Calculated properties

- cesium tetrafluoroaurate (CsAuF4) (I4/mcm, no. 140): r2SCAN+rVV10 cell volume V (Z = 4) 490.6 Å³
- ThSrAs2 (R-3m, no. 166): r2SCAN+rVV10 unit-cell volume (hexagonal axes) 351.6 Å³, number of formula units Z 3